First-principles data

formula, symmetry, theory, result
Hf₂NbVGe₂, No. 71, DFT-r2SCAN, C11 208 GPa; C12 157 GPa; C13 93.5 GPa; C22 237 GPa; C23 104 GPa; C33 316 GPa
BaV₆O₁₁, No. 63, r2SCAN+U, C11 343 GPa; C12 163 GPa; C13 107 GPa; C22 313 GPa; C23 115 GPa; C33 285 GPa
MnS₃O₉, No. 9, r2SCAN+U, C46 -3.8 GPa
FeH₂P₃O₁₀, No. 14, r2SCAN+U, C44 27.9 GPa; C55 20.7 GPa; C66 33.2 GPa; C15 -10.2 GPa; C25 1.0 GPa; C35 -12.4 GPa
Ti₄NbN₅, No. 12, DFT-r2SCAN, C46 -34.6 GPa
defect chalcopyrite ZnGa2Se4, I-4, DFT-r2SCAN, C16 0.6 GPa
CdBeTe₂, No. 31, r2SCAN+rVV10, C11 78.3 GPa; C12 22.4 GPa; C13 35.2 GPa; C22 95.5 GPa; C23 42.4 GPa; C33 71.9 GPa
Sr₃Ni₄Ga₂, No. 12, DFT-r2SCAN, C44 35.5 GPa; C55 15.4 GPa; C66 19.3 GPa; C15 -9.6 GPa; C25 1.9 GPa; C35 -3.7 GPa
DyCdGa, No. 189, DFT-r2SCAN, C11 144 GPa; C12 37.8 GPa; C13 48.7 GPa; C33 131 GPa; C44 66.1 GPa
C₁₄H₁₄S₂, No. 4, r2SCAN+rVV10, C11 15.1 GPa; C12 7.8 GPa; C13 6.6 GPa; C22 14.3 GPa; C23 7.4 GPa; C33 19.5 GPa
C10H7BrClNO, P-1, r2SCAN+rVV10, C24 0.7 GPa; C25 -3.3 GPa; C26 -0.2 GPa; C34 -4.8 GPa; C35 7.1 GPa; C36 0.6 GPa
K₂B₄O₇, No. 2, DFT-r2SCAN, C11 80.1 GPa; C12 43.4 GPa; C13 26.5 GPa; C22 64.4 GPa; C23 14.7 GPa; C33 127 GPa
Ba₂PdAu, No. 11, DFT-r2SCAN, C11 46.8 GPa; C12 25.9 GPa; C13 21.2 GPa; C22 49.7 GPa; C23 28.0 GPa; C33 53.3 GPa
La3InS6, Cmc21, r2SCAN+rVV10, C44 21.7 GPa; C55 19.3 GPa; C66 20.2 GPa
CrPt5, Cmmm, DFT-r2SCAN, C11 327 GPa; C12 209 GPa; C13 213 GPa; C22 328 GPa; C23 183 GPa; C33 341 GPa
Y₃Mg₃CuZnGa, No. 174, DFT-r2SCAN, C11 100 GPa; C12 32.8 GPa; C13 52.6 GPa; C33 85.9 GPa; C44 56.3 GPa
Pt₂Zn, No. 10, DFT-r2SCAN, C44 58.6 GPa; C55 44.7 GPa; C66 90.2 GPa; C15 -27.1 GPa; C25 20.8 GPa; C35 -8.3 GPa
FeCo4Al3, P4/mmm, DFT-r2SCAN, C11 330 GPa; C12 118 GPa; C13 135 GPa; C33 292 GPa; C44 158 GPa; C66 156 GPa
Ca₂Pd₃AuSi₄, No. 115, DFT-r2SCAN, C11 175 GPa; C12 60.6 GPa; C13 91.9 GPa; C33 186 GPa; C44 52.9 GPa; C66 30.1 GPa
Cu₂InAlTe₄, No. 121, r2SCAN+rVV10 and r2SCAN, C11 75.3 GPa; C12 46.4 GPa; C13 45.7 GPa; C33 77.0 GPa; C44 32.5 GPa; C66 33.7 GPa
Pt₈In₂Sb, No. 123, DFT-r2SCAN, C11 262 GPa; C12 172 GPa; C13 174 GPa; C33 262 GPa; C44 82.5 GPa; C66 89.4 GPa
CrRh₃, No. 221, DFT-r2SCAN, C11 374 GPa; C12 175 GPa; C44 181 GPa
Pt₂InSn, No. 59, DFT-r2SCAN, C11 165 GPa; C12 91.5 GPa; C13 133 GPa; C22 292 GPa; C23 90.4 GPa; C33 167 GPa
Zn₂Ti₃O₈, No. 186, DFT-r2SCAN, C11 352 GPa; C12 137 GPa; C13 94.8 GPa; C33 198 GPa; C44 23.8 GPa